With DFT-r2SCAN, we obtain for Ba3 Mn2 O5 (No. 71) (lattice fixed to that of Ba3Cu2O5) a net magnetization of 0.7 μB/atom.